r2SCAN+D3 predicts that glassy Ge23Se34.6Te42.4 (remark: a learned potential made the glass) has a ΔE_f of -0.044 eV per atom.